First-principles data

With PBEsol+D3(BJ), we obtain for cinnabar-type HgO a cell volume of 93.96 Å³, a number of atoms in the cell of 6 and a volume per atom of 15.66 Å³.
With AM05, we obtain for Ga5PAsSb3 [R3m] a unit cell volume (hexagonal axes) of 773.9 Å³ and a number of formula units Z of 3.
With DFT-PBE, we obtain for Ta3Ti [Fm-3m] a unit cell volume (16 atoms) of 287.8 Å³.
Calculations on Cs4Au3Ag [Pmm2] with DFT-PBEsol yield a cell volume (Z = 1) of 309.1 Å³.
With r2SCAN+D4, we obtain for WTe2 [Pnma] a volume of the unit cell (Z = 4) of 318.7 Å³ and a volume per atom of 26.56 Å³.
Calculations on ZnCdTe2 [R3m] with bond-order (force field) yield a cell volume V (hexagonal axes) of 367.9 Å³, a number of atoms in the cell of 12 and a volume per atom of 30.66 Å³.
With DFT-HSE06, we obtain for MoIrPt8 [P4/m] a conventional cell volume (Z = 1) of 149.3 Å³.
With WC, we obtain for CdZn3S3Se [Pmm2] a conventional cell volume of 169.6 Å³ and a number of formula units Z of 1.
With SevenNet-l3i5 (machine-learned potential), we obtain for SnGe4O5 [C2/m] (remark: doubtful: it relaxed to a cell whose proportions differ from the given one's by over 8%) a volume of the unit cell of 271.7 Å³ and a number of formula units Z of 2.
With MACE-MPA-0 (machine-learned potential), we obtain for LaIr3 [R-3m] a cell volume (hexagonal axes, Z = 9) of 681.9 Å³.
With vdW-DF-cx, we obtain for CaSeBr [P21/c] a conventional cell volume (12 atoms) of 300.2 Å³.
With DFT-r2SCAN, we obtain for WSi3 [Pmma] a unit cell volume of 1192 Å³ and a number of atoms in the cell of 80.